Calculated properties

* ScGaO₃ in Pm3̄m: PBEsol cell volume V (Z = 1) 64.81 Å³
* Cu2O in Pn-3m: LDA volume of the conventional unit cell 72.47 Å³, number of atoms in the cell 6
* Co₂Ni₈OsPt₉ in I4/m: r2SCAN volume of the unit cell (Z = 2) 525.2 Å³
* LiYRh₄B₄ in F222: PBE unit cell volume 560.4 Å³, number of atoms in the cell 40
* LaZnInSe₃ in Pnma: r2SCAN+rVV10 volume of the conventional unit cell 634.3 Å³, number of formula units Z 4, volume per atom 26.43 Å³
* Cs2AgInCl6 double perovskite in Fm-3m: rev-vdW-DF2 unit-cell volume 1150 Å³, number of atoms in the cell 40
* cubic SrTiO₃: PET-OMat-S (machine-learned potential) cell volume 61.29 Å³, number of atoms in the cell 5
* SrMgPd in Pnma: r2SCAN volume of the conventional unit cell (Z = 4) 299.2 Å³
* Heusler Ni2MnGe in Fm-3m: CHGNet 0.3.0 (machine-learned potential) volume of the conventional unit cell 194.0 Å³, number of atoms in the cell 16
* Cu₃WSe₅ in P3̄: r2SCAN+rVV10 conventional cell volume (Z = 8) 1482 Å³
* CsNa₂As in R3̄m: AM05 cell volume V (hexagonal axes, Z = 3) 405.4 Å³
* FeCoNi in Imm2: SevenNet-l3i5 (machine-learned potential) unit cell volume (Z = 2) 65.62 Å³
* Cs5Y6CuSe12 in P-62m: r2SCAN+rVV10 conventional cell volume (Z = 2) 1526 Å³
* Mo₂Sn₂C in P6₃/mmc: r2SCAN unit cell volume 170.9 Å³, number of formula units Z 2, volume per atom 17.09 Å³
* Ir₂ZnB in Cmcm: r2SCAN unit cell volume (Z = 4) 194.7 Å³
* CdHg₄S₃Te₂ in Imm2: PET-OMAD-S (machine-learned potential) cell volume V 574.7 Å³, number of atoms in the cell 20
* K₃Nd(PO₄)₂ in P2₁/m: r2SCAN unit-cell volume 401.2 Å³, number of atoms in the cell 28
* Ni₈Zn₅HgGe₂ in Cmmm: PBEsol unit cell volume 388.1 Å³, number of atoms in the cell 32
* B2 YRh in Pm3̄m: PBE+D3 unit-cell volume (Z = 1) 39.00 Å³, volume per atom 19.50 Å³
* AuCuNiSn in Pmn2₁: LDA unit cell volume 115.8 Å³, number of atoms in the cell 8
* ScGeSbTe4 in Cmme: PET-OMat-S (machine-learned potential) unit cell volume 862.6 Å³, number of formula units Z 4
* Al₃B₂N₄P in Imm2: PBEsol volume of the unit cell (Z = 2) 193.5 Å³, volume per atom 9.677 Å³
* ZrSi2O6 in C2/c: r2SCANh unit cell volume 951.8 Å³, number of atoms in the cell 72, volume per atom 13.22 Å³
* Na2PtSe2 in Cmmm: r2SCAN+rVV10 unit cell volume (10 atoms) 231.1 Å³, volume per atom 23.11 Å³